Calculated properties

r2SCAN run on Y3NiPt2Zn3 in P-62m finished: phonon cutoff energy = 25 meV